Simulation summary

ScSeBr in P21/m; HSE06+D3; computed least direct gap: 2.93 eV; density: 4.45 g/cm³; energy above competing phases: 57 meV/atom
RbNaBr2 in R-3m; r2SCAN+rVV10; computed least direct gap: 4.75 eV
Tl2Ba2O3 in R-3m; hybrid DFT (HSE06); computed least direct gap: 2.92 eV
SrBeF4 in I41/a; DFT (r2SCAN); computed least direct gap: 8.69 eV
Zr3Te4F4 in P3m1; hybrid DFT (HSE06); computed least direct gap: 1.03 eV
BNI in Cmc2_1; hybrid DFT (HSE06); computed least direct gap: 1.92 eV; computed band gap with spin-orbit coupling: 1.27 eV
TlLaSnCl6 in P3; hybrid DFT (HSE06); computed least direct gap: 3.91 eV
RhTeI in P3m1; hybrid DFT (HSE06); computed least direct gap: 1.35 eV; computed band gap with spin-orbit coupling: 0.40 eV
Y2H5Cl in R3m; hybrid DFT (HSE06); computed least direct gap: 2.45 eV
GaAlSb2 in R3m; hybrid DFT (HSE06); computed least direct gap: 1.05 eV
sodium orthophosphate (Na3PO4) in I-42m; hybrid DFT (HSE06); computed least direct gap: 5.82 eV; density: 2.50 g/cm³; energy above competing phases: 23 meV/atom
Hg2ScBr5 in C2/m; hybrid DFT (HSE06); computed least direct gap: 3.00 eV